Formula & Symmetry & Method & Remark & Result \\
\hline
CoRbS₂ & I4̄m2 & r²SCAN & - & unit cell volume (8 atoms) 184.9 Å³ \\
Co₆NbHfTa₂Ge₂ & P3m1 & PBE & - & unit cell volume 161.4 Å³; number of formula units Z 1 \\
InGaTiO5 & Pnma & r2SCAN+rVV10 & - & unit cell volume 347.2 Å³; number of atoms in the cell 32; volume per atom 10.85 Å³ \\
HgAg₂SiO₄ & Fmm2 & r²SCAN & - & unit cell volume 459.8 Å³; number of formula units Z 4 \\
Cs₂GeCl₃Br & Fmm2 & PET-OMAD-S (machine-learned potential) & - & unit cell volume (Z = 4) 945.4 Å³ \\
PdAuCa₂ & Fm3̄m & HSEsol & - & unit cell volume 358.0 Å³; number of formula units Z 4 \\
HgCd₂Te₃ & F222 & Stillinger-Weber (force field) & - & unit cell volume (Z = 4) 813.3 Å³; volume per atom 33.89 Å³ \\
AlTi₃C & R3̄m & PBEsol & - & unit cell volume (hexagonal axes) 212.8 Å³; number of formula units Z 3 \\
RuVHf₄ & P4/mmm & SevenNet-0 (machine-learned potential) & not the ground state & unit cell volume 114.0 Å³; number of formula units Z 1 \\
Ga2TeSe & P-6m2 & rVV10 & - & unit cell volume 228.2 Å³; number of atoms in the cell 8 \\
Al₂Ir₂Os₂ZrHf & P4̄m2 & r²SCAN & - & unit cell volume 124.1 Å³; number of formula units Z 1; volume per atom 15.51 Å³ \\
PdPt₄FeAs & P4/mmm & r²SCAN & - & unit cell volume (Z = 1) 109.0 Å³; volume per atom 15.57 Å³ \\
ordered Cd₀.₅Zn₀.₅S & P6₃mc & PBEsol & - & unit cell volume 175.4 Å³; number of atoms in the cell 8 \\
hcp Ru & - & PET-MAD-S 1.6 (machine-learned potential) & - & unit cell volume 27.03 Å³; number of atoms in the cell 2; volume per atom 13.52 Å³ \\
SnIrRhZr & F4̄3m & r²SCAN & - & unit cell volume (Z = 4) 275.7 Å³ \\
B4 ZnO & - & WC & - & unit cell volume 47.56 Å³; number of atoms in the cell 4 \\
Cd₅MgSe₆ & P6̄2m & r²SCAN & - & unit cell volume 326.0 Å³; number of atoms in the cell 12 \\
In₂O & Pn3̄m & PBE+D3(BJ) & - & unit cell volume (Z = 2) 132.8 Å³ \\
CuBa₂S₂Br₂ & I4/mmm & r2SCAN+rVV10 & - & unit cell volume (Z = 2) 378.0 Å³ \\
WV₂CN₂ & Amm2 & PET-OMat-S (machine-learned potential) & - & unit cell volume (Z = 2) 112.7 Å³ \\
Cu₂Y₂Li & P4/mbm & r2SCAN+D3(BJ) & - & unit cell volume (Z = 2) 208.4 Å³ \\
Co₄Pd₄Si₃Ge & I4mm & r²SCAN & - & unit cell volume 306.2 Å³; number of formula units Z 2; volume per atom 12.76 Å³ \\
InSbO₂F₄ & P2/c & r2SCAN+rVV10 & - & unit cell volume 411.5 Å³; number of formula units Z 4; volume per atom 12.86 Å³ \\
NpPo & R-3m & r2SCAN+rVV10 & - & unit cell volume (hexagonal axes) 200.8 Å³; number of formula units Z 3 \\